DFT results

| Compound | Symmetry | Case | Theory | Remark | Result |
|---|---|---|---|---|---|
| ZnSr2Si2O7 | P-421m, tetragonal | Li-for-Sr substitution (Li_Sr), in the growth that favours it most | r2SCAN with HSE06 band edges | further charges may be stable | formation energy with Fermi level in mid gap 0.63 eV |
| Mn2TaB4 | Immm, orthorhombic | - | r2SCAN | - | net moment 0.67 μB/atom |
| CuGeSbO5 | C2/c, monoclinic | - | r2SCAN | - | electrons per atom (filled shells, Sb 5s) 0.7; band centre from the valence band top (filled shells, Sb 5s) -11.16 eV; electrons per atom (filled shells, Sb 5p) 1.1; band centre from the valence band top (filled shells, Sb 5p) -7.85 eV; electrons per atom (filled shells, O 2p) 5.0; band centre from the valence band top (filled shells, O 2p) -5.53 eV |
| Al4AuSrGe2 | R-3m, rhombohedral | - | r2SCAN | - | wavelength (dip in reflectance) 710 nm; reflectance (dip in reflectance) 35 % |
| W3V2Ti2 | R-3m, rhombohedral | - | r2SCAN | - | electrons per atom (filled shells, Ti 3d) 2.9; band centre from the Fermi level (filled shells, Ti 3d) -1.67 eV; electrons per atom (filled shells, V 3d) 3.9; band centre from the Fermi level (filled shells, V 3d) -1.49 eV; electrons per atom (filled shells, W 5d) 5.1; band centre from the Fermi level (filled shells, W 5d) -2.21 eV |
| MoMg3P4 | Pmn21, orthorhombic | - | PET-OMAD-S (machine-learned potential) | - | lowest optical phonon at the zone centre (negative if imaginary) 48.21 cm⁻¹ |
| (001)-oriented AgPt5Mg6 surface | P2/m, monoclinic | 13.7 Å film | HSE06 | doubtful: it includes the strain energy of another functional's geometry | surface energy 1.27 J/m2 |
| Hf2YbH7 | I4mm, tetragonal | - | r2SCAN | - | interband ε2 (3 eV) 8.3; interband ε2 (5 eV) 4.7 |
| Mg3V4(PO4)6 | P-1 | - | r2SCAN+U shifted to the HSE06 gap | - | onset of direct absorption at 1 per μm 3.28 eV; calculated onset above band gap 0.00 eV; onset of direct absorption at 10 per μm 4.91 eV; direct absorption at 589 nm 0.00 per μm; efficiency of an ideal solar cell 0.5 μm thick by direct absorption 1.5 % |
| InYBa3S6 | R-3c, rhombohedral | at 300 K | r2SCAN+rVV10 | - | median free path (heat carriers) 35 nm; median speed (heat carriers) 2.4 km/s; median lifetime (heat carriers) 12 ps |
| U3Sb2Te | P-3m1, trigonal | - | r2SCAN+rVV10 | - | energy of formation -0.76 eV/atom |
| La2Pd4GaSn3 | P-4m2 | - | r2SCAN | - | volume 22.0 Å³/atom |
| Bi2Na2KRb3 | P3m1, trigonal | at 300 K | r2SCAN+rVV10 | - | median free path (heat carriers) 17 nm; median speed (heat carriers) 1.4 km/s; median lifetime (heat carriers) 12 ps |
| BaB2Se4 | I4/m, tetragonal | - | r2SCAN + spin-orbit coupling | - | valence spin splitting 0.00 meV; valence spin splitting coefficient α 0.00 eV Å; conduction spin splitting 0.00 meV; conduction spin splitting coefficient α 0.00 eV Å |
| CoMn3Ti4 | P4/mmm, tetragonal | - | r2SCAN | - | electrons per atom (filled shells, Ti 3d) 3.0; band centre from the Fermi level (filled shells, Ti 3d) -1.88 eV; electrons per atom (filled shells, Mn 3d) 5.9; band centre from the Fermi level (filled shells, Mn 3d) -1.76 eV; electrons per atom (filled shells, Co 3d) 7.8; band centre from the Fermi level (filled shells, Co 3d) -2.27 eV |
| Pd2TiZrSi2 | P-4m2, tetragonal | - | r2SCAN | - | calculated band gap 0.85 eV |
| InGa3AlP5 | R3m | - | PBEsol | - | lowest optical phonon at the zone centre (negative if imaginary) 48.95 cm⁻¹ |
| Pt2YCa | P4/mmm, tetragonal | -0.75% uniaxial strain along [001] | PET-OMat-S (machine-learned potential) | - | lowest optical phonon at the zone centre (negative if imaginary) 68.18 cm⁻¹ |
| AlBe2Ir | Fm-3m, cubic | - | r2SCAN+rVV10 | - | calculated band gap 0.00 eV |
| TiAl3(001) deposited on ThRh3(100) | - | - | r2SCAN+rVV10 | - | work of separation 5.52 J/m²; shortest distance across 2.41 Å; contact potential -0.60 eV |
| VZr2Ba3O9 | C2/m, monoclinic | - | r2SCAN+U shifted to the HSE06 gap | - | refractive index at long wavelengths 2.11; electronic permittivity 4.43; refractive index at 589 nm 2.16; birefringence at long wavelengths 0.057; birefringence at 589 nm 0.069; onset of direct absorption at 1 per μm 4.09 eV |
| GaIrRhMn | F-43m, cubic | - | r2SCAN | - | mean Bader charge (Mn) 0.94 e; mean Bader charge (Rh) -0.56 e; mean Bader charge (Ir) -1.07 e; mean Bader charge (Ga) 0.68 e |
| Sr4OI6 | P63mc | - | r2SCAN+rVV10 | - | mean Bader charge (Sr) 1.56 e; mean Bader charge (O) -1.51 e; mean Bader charge (I) -0.79 e |
| Cd3BeTe2Se2 | Cmm2, orthorhombic | - | LDA | - | volume 26.6 Å³/atom |
| γ-TiAl | P4/mmm | -2% uniaxial strain along [001] | EAM (force field) | - | energy relative to the unstrained cell 2.563 meV/atom; uniaxial stress, positive in tension -2.359 GPa |
| PmPr2K3Se6 | C2/m, monoclinic | - | r2SCAN+rVV10 | - | electron mass (along b) 0.47 m_e; electron mass (along a) 0.47 m_e; electron mass (normal to the ab plane) 0.71 m_e |
| Ba5GaAl5 | P-6m2 | - | r2SCAN | - | plasma frequency 2.19 eV; rms Fermi velocity 3.66 ×10⁵ m/s; resistivity times mean free path 41.5 ×10⁻¹⁶ Ω m²; lowest plasma frequency 2.08 eV; highest plasma frequency 2.24 eV; resistivity times mean free path along best axis 40.3 ×10⁻¹⁶ Ω m² |
| Ga2Cr | P6/mmm, hexagonal | - | OFR2 | - | energy of formation 0.15 eV/atom |
| LaZrSn | I4/mmm | - | r2SCAN | - | field gradient Vzz (La) -1.32 ×10²¹ V/m²; field gradient's asymmetry (La) 0.00; quadrupole coupling size (La) 6.57 MHz; highest NQR line (La) 1.41 MHz; field gradient Vzz (Zr) 2.14 ×10²¹ V/m²; field gradient's asymmetry (Zr) 0.16 |
| (011)-oriented NiLaC2 surface | Amm2, orthorhombic | terminated by La over C and, on the other side, terminated by Ni over C | r2SCAN | - | mean surface energy 1.56 J/m²; mean tensile surface stress averaged over directions 1.0 N/m |
| (110)-oriented GaZn2CuS4 surface | I-42m, tetragonal | terminated by CuGaS2 over Zn2S2, from the bulk band edges | r2SCAN | - | surface electron affinity 3.81 eV |
| Ni2Y3Ge7 | Cmmm, orthorhombic | - | r2SCAN | - | reflectance (450 nm) 55 %; reflectance (550 nm) 59 %; reflectance (633 nm) 64 %; reflectance (650 nm) 64 % |